First-principles data

## Rb2LiAlH6 in Fm-3m, no. 225, element: Li, hole: whole
r²SCAN, with a whole hole results
first inflection point of the Li K-edge with a full core hole: 59.20 eV
photon energy of the first Li K-edge NEXAFS peak (FCH): 59.70 eV
X-ray absorption cross section at the first maximum of the lithium K edge in the full-core-hole approximation: 17.73 Mb
Li K-edge XAS energy at maximum intensity, E_max (FCH): 59.70 eV